Computed values

| Formula | Symmetry | Case | Theory | Lowest Γ-point phonon frequency excluding acoustic modes (imaginary reported as negative) [cm⁻¹] | ⟨ε_∞⟩ | Long-wavelength index of refraction (isotropic average) |
|---|---|---|---|---|---|---|
| InLiNa₂Br₂Cl₄ | #1 | +1.6% uniaxial strain along [100], other dimensions held | GGA-PBEsol | 49.86 | 2.874 | 1.695 |